formula, space group, functional, unit cell volume [Å³], number of atoms in the cell, volume per atom [Å³]
NiAs-type platinum monobismuthide, P6₃/mmc, r2SCAN, 92.30, 4, 23.07